Simulation summary

formula	space group	theory	remark	net magnetic moment [μB/formula unit]
Mn4CuBi4	P-3m1	r2SCAN+rVV10	-	16.22
RhCdBi	F-43m	r2SCAN+rVV10	-	0.00
La2MnFeO6	P4/mmm	DFT (PBE)	another spin order may be lower	6.45
Ni5InAs	P4/mmm	DFT (r2SCAN)	-	0.00
NaMn3Fe2S6	C2	DFT (r2SCAN)	-	6.0
KRbCd2Ru2Cl12	C2	DFT (r2SCAN)	another spin order may be lower	2.00
TlS	R3m	DFT (r2SCAN)	-	0.00
Li5CuSe3	Imm2	DFT (r2SCAN)	-	0.00